Calculated properties

DFT-r2SCAN run on PbZnS₂O₈ (space group P-3, No. 147), fixed BaZnS₂O₈ cell finished: direction-averaged hole mass mh (harmonic mean) = 2.382 m0
DFT-r2SCAN run on CaCuO₂ (space group P2₁/m, No. 11), P = 4 GPa finished: maximum distance from Cu to its first-shell neighbors = 1.863 Å, volume strain εV = -4.456 %
DFT-r2SCAN run on Hf₂ZrSnN (space group Cmcm, No. 63) finished: intraband plasma frequency = 3.53 eV, root-mean-square Fermi velocity = 4.39 ×10⁵ m/s, bulk resistivity × electron mean free path = 18.3 ×10⁻¹⁶ Ω m², minimum plasma energy ħω_p = 2.26 eV, largest principal plasma frequency = 4.89 eV, product of bulk resistivity and mean free path (ρ0λ) along the optimal axis = 9.98 ×10⁻¹⁶ Ω m²
r2SCAN+rVV10 shifted to the HSE06 gap run on C₁₀H₁₈BF₃NO₃PS (space group P-1, No. 2) finished: n∞ = 1.65, ε∞ = 2.71, refractive index at 589 nm = 1.68, birefringence Δn at long wavelengths = 0.170, optical anisotropy Δn (589 nm) = 0.196, Abbe value = 29
DFT-r2SCAN run on Ca₂ZrSnO₆ (space group R3, No. 146), (11-20)-oriented surface, O-terminated, with O and O beneath finished: mean surface energy γ = 1.38 J m⁻², occupied surface-state energy relative to the VBM = 0.59 eV, lowest empty surface level below the bottom of the conduction band = 1.04 eV, mean tensile surface stress averaged over in-plane directions = 1.8 N/m
DFT-r2SCAN run on V₆NiIr₅ (space group P2/m, No. 10) finished: resistivity–mean free path product along the worst axis = 18.5 ×10⁻¹⁶ Ω m²
DFT (LDA) run on InGaAl₂As₂Sb₂ (space group P2, No. 3) finished: maximum phonon frequency at Γ (simulation cell) = 341.7 cm⁻¹
r2SCAN + spin-orbit coupling run on cubic MgO₂, holes finished: Seebeck coefficient α for a doping density of 1e+18/cm³ at 600 K = 845 μV K⁻¹, Seebeck coefficient α for a doping density of 1e+19/cm³ at 600 K = 646 μV K⁻¹, Seebeck coefficient α for a doping density of 1e+20/cm³ at 600 K = 448 μV K⁻¹, Seebeck coefficient α for a doping density of 1e+21/cm³ at 600 K = 252 μV K⁻¹
r2SCAN with HSE06 band edges run on Ca5P8 (space group C2/m), C on P's site, site 4i at 0.45 0 0.34, in the growth that favours it most (remark: further charges may be stable) finished: E_form at the VBM (q = +1) = 2.22 eV, E_form at the VBM (q = 0) = 3.01 eV, E_form at the VBM (q = -1) = 3.77 eV
DFT-r2SCAN run on non-crystalline Co₈₂Nb₁₈ (at.%) (remark: a learned potential made the glass) finished: vibrational specific heat (harmonic, T = 500 K) = 0.373 J/(g K), vibrational specific heat (harmonic, T = 600 K) = 0.376 J/(g K)
r2SCAN shifted to the HSE06 gap + spin-orbit coupling run on BiCdS₂Cl (space group Pnma, No. 62) finished: RI at 589 nm (along a) = 2.93, refractive index at 589 nm for light polarized along b = 3.39, nc(589 nm) = 3.06
DFT-r2SCAN run on Ca₄SnTe₅ (space group P2₁/m, No. 11), (001)-oriented surface finished: surface ionization energy = 4.84 eV